[PBEsol] cubic perovskite CsCdF₃ (No. 221): wavenumber of the lowest-lying optical phonon at the Brillouin zone centre (negative if imaginary) = 76.05 1/cm, direction-averaged lattice contribution to the thermal conductivity at 300 K = 1.415 W/m·K, directionally averaged lattice thermal conductivity at 300 K without isotope scattering = 1.417 W/m·K
[HSE06] RbMg2Ta3O10 (P4/mmm): V/N = 14 A^3/atom
[rev-vdW-DF2] α-GeSe (No. 62), two-dimensional crystal, N = 3 layers (remark: doubtful): cleavage energy Ecl = 0.5 J/m2
[r²SCAN+rVV10] Y₂C₂HBr (No. 8): net magnetization = 0.0 μB/atom
[r²SCAN+rVV10, for the best-conducting or the mean polarisation] Na₂SnBi (No. 123): first plasmon energy Ep (best-conducting or mean polarisation) = 3.59 eV
[r2SCAN] Ca2ScP2F (P-3m1): V/N = 20 A^3/atom
[a fit to the RPA's screening (on r²SCAN's bands)] LaAgCdAs₂ (No. 156): screening parameter μ = 1.27 Å⁻¹
[HSE06] Na₂LiPr₃Cl₁₂ (No. 1) (remark: 4f levels left out): computed band gap Eg = 5.7 eV